First-principles data

AgF8IrLi2 (Cmmm, orthorhombic) by HSE06 hybrid DFT -> computed band gap 1.71 eV
C8H12O2 (P-1) by r2SCAN+rVV10 -> elastic constant (C24) -2.5 GPa, elastic constant (C25) -1.4 GPa, elastic constant (C26) 2.2 GPa, elastic constant (C34) -2.4 GPa, elastic constant (C35) -5.2 GPa, elastic constant (C36) 1.6 GPa
AgMgGaTe3 (Cm) by r2SCAN+rVV10 -> computed band gap 0.60 eV
ZrGa2 (P63/mmc), (11-21) surface by r2SCAN meta-GGA -> surface energy 1.42 J/m2
alpha-Al4C4Si, at 300 K by r2SCAN meta-GGA -> lattice thermal conductivity (a) 32 W/(m K), lattice thermal conductivity (b) 32 W/(m K), lattice thermal conductivity (c) 20 W/(m K)
PtPdPb4 (P4/mmm) by AM05 -> computed band gap 0.00 eV
BaP4Pd2 (I4/mmm, tetragonal), (211) facet by r2SCAN meta-GGA (remark: on (211), with the saddle 0.11 eV below the gas) -> barrier to splitting gaseous H2S in r2SCAN 0.00 eV
P63/mmc Pt2Si3(10-10) on Fm-3m AgCl(100) by r2SCAN+rVV10 with HSE06 band edges (remark: this method failed a lab check: a barrier's change between two metals on one substrate) -> electron barrier 1.59 eV, hole barrier 0.77 eV